DFT results

1. MgZn2S3 (P3m1): DFT-r2SCAN unit cell volume (6 atoms) 123.1 Å³, volume per atom 20.52 Å³
2. Ca2Cu2SbAs (P-6m2): HISS unit cell volume 131.4 Å³, number of formula units Z 1, volume per atom 21.90 Å³
3. CdHgZn2S4 (Cm): DFT-HSE06 unit cell volume 363.4 Å³, number of formula units Z 2
4. Al5N2P2Sb (R3m): DFT-HSE06 unit cell volume (hexagonal axes, 30 atoms) 518.6 Å³, volume per atom 17.29 Å³
5. CoCu (P63/mmc): BLYP unit cell volume 47.39 Å³, number of atoms in the cell 4
6. K3SbS4 (Cmc21): r2SCAN+rVV10 unit cell volume 908.2 Å³, number of atoms in the cell 32
7. Al2CrS4 (I222): DFT-r2SCAN unit cell volume 301.6 Å³, number of atoms in the cell 14
8. Ba2FeTaO6 (P4/mmm): r2SCAN+U unit cell volume 279.0 Å³, number of formula units Z 2